| Formula | Symmetry | Functional | Total spin moment [μB/formula unit] |
|---|---|---|---|
| TiNbO4 | I-4m2 | PBEsol | 0.55 |
| In<sub>16</sub>BAs<sub>15</sub> | I-43m | r2SCAN+rVV10 | 0.00 |